Calculated properties

r2SCAN with HSE06's shift run on amorphous Ge₅Sb₇Se₈₈ (at.%) (remark: a learned potential made the glass; this method failed a lab check: Tauc gap, between like materials) finished: calculated Tauc gap = 1.313 eV
r2SCAN with HSE06's shift run on amorphous Si₀.₇₅B₀.₂₅O₀.₇₅N₀.₇₅ (remark: a learned potential made the glass) finished: calculated Tauc gap = 5.099 eV, refractive index at 633 nm = 1.742
r2SCAN with HSE06's shift run on amorphous (Ta₂O₅)₀.₃₇(HfO₂)₀.₄₂₅(SiO₂)₀.₁₂₃(ZrO₂)₀.₀₈₂ (remark: a learned potential made the glass) finished: calculated Tauc gap = 4.84 eV, refractive index at 633 nm = 2.051
r2SCAN with HSE06's shift run on amorphous (Al₂O₃)₀.₈₁₈(TiO₂)₀.₁₈₂ (remark: a learned potential made the glass) finished: calculated Tauc gap = 4.364 eV, refractive index at 633 nm = 1.761
r2SCAN with HSE06's shift run on amorphous (HfO₂)₀.₅₃(TiO₂)₀.₄₇ (remark: a learned potential made the glass) finished: calculated Tauc gap = 4.27 eV, refractive index at 633 nm = 2.238